Task: estimate the r²SCAN+rVV10 result for C20H26N4 in P-1.
Answer: electron mass 9° off the a-axis 1.5 m_e, electron effective mass at 19° from [1−1−1] 8.2 m_e and electron effective mass at 13° from [1−11] 13 m_e

Q: What does r²SCAN give for InMnLi<sub>2</sub>S<sub>4</sub> in P2/m?
A: The electric field gradient (EFG) V<sub>zz</sub> at manganese nuclei is 0.59 ×10²¹ V/m², the (V<sub>xx</sub> − V<sub>yy</sub>)/V<sub>zz</sub> at the Mn site is 0.03, the Mn quadrupolar coupling magnitude is 4.70 MHz, the max. NQR freq. (Mn) is 1.41 MHz, the electric field gradient (EFG) V<sub>zz</sub> at indium nuclei is -1.25 ×10²¹ V/m² and the (V<sub>xx</sub> − V<sub>yy</sub>)/V<sub>zz</sub> at the In site is 0.11.

Task: estimate the r²SCAN result for ordered ZrNi<sub>2</sub>Ga<sub>0.5</sub>Al<sub>0.5</sub> in P-3m1 (remark: metallic, and in good metals electrons carry most of the heat).
Answer: B/G 2.43, speed of longitudinal sound waves 5.84 km/s, shear-wave speed c<sub>s</sub> 3.01 km/s, average sound speed v<sub>avg</sub> 3.37 km/s, θ<sub>D</sub> 412 K and minimum lattice contribution to the thermal conductivity 1.1 W/mK

Q: What does r²SCAN+U give for MgMn3F8 in Pm-3m?
A: The electric field gradient (EFG) V<sub>zz</sub> at magnesium nuclei is 0.00 ×10²¹ V/m², the electric field gradient (EFG) V<sub>zz</sub> at manganese nuclei is 0.62 ×10²¹ V/m², the (V<sub>xx</sub> − V<sub>yy</sub>)/V<sub>zz</sub> at the Mn site is 0.00, the Mn quadrupolar coupling magnitude is 4.93 MHz, the max. NQR freq. (Mn) is 1.48 MHz and the electric field gradient (EFG) V<sub>zz</sub> at fluorine nuclei is 0.14 ×10²¹ V/m².

Task: estimate the r²SCAN+rVV10 shifted to the HSE06 gap result for PuRbGeS<sub>3</sub> in P2<sub>1</sub>/m.
Answer: long-wavelength refractive index 2.47, ε<sub>∞</sub> 6.10, real part of the complex refractive index at 589 nm 2.69, optical anisotropy Δn in the long-wavelength limit 0.534, birefringence value (Δn) at λ = 589 nm 0.832 and photon energy hν at the 1 per micron onset of direct absorption 1.60 eV

Task: estimate the PBEsol+DMFT result for Sn<sub>5</sub>InAg<sub>3</sub>Au<sub>3</sub>Pd<sub>3</sub> in R3.
Answer: calculated bandgap energy 0.00 eV

Task: estimate the the Bethe-Salpeter equation for an X-ray absorption spectrum (on r²SCAN's bands) result for CuNOF<sub>4</sub> in Cc.
Answer: O K-edge XANES first-peak cross section (BSE) 9.73 Mb

Task: estimate the r²SCAN with spin–orbit coupling result for NaCsSiF<sub>6</sub> in P312.
Answer: r²SCAN energy gap with spin-orbit interaction 7.48 eV

Q: What does r²SCAN+rVV10 give for SrSb in P63/mmc?
A: The mean Bader charge on strontium atoms is 1.40 e and the mean Bader charge on antimony atoms is -1.40 e.

Q: What does r²SCAN give for Co<sub>2</sub>CsP<sub>2</sub> in I4/mmm (uniaxial [001] strain of +0.8%) (remark: without LO-TO splitting)?
A: The highest optical phonon frequency at Γ is 391 cm-1.

Q: What does r²SCAN give for LaYSbO2 in I4mm?
A: The Sb 5s electron count per atom (filled states) is 1.7, the Sb 5s-band center vs. E<sub>F</sub> (occupied states) is -8.67 eV, the Sb 5p electron count per atom (filled states) is 3.8, the Sb 5p-band center vs. E<sub>F</sub> (occupied states) is -1.66 eV, the O 2p electron count per atom (filled states) is 4.8 and the O 2p-band center vs. E<sub>F</sub> (occupied states) is -4.20 eV.

Task: estimate the r²SCAN with HSE06 band edges result for the LaRu<sub>2</sub>–ZnO(0001) interface (remark: this method failed its lab check).
Answer: Schottky barrier Φ<sub>n</sub> 0.39 eV and Schottky barrier Φ<sub>p</sub> 2.11 eV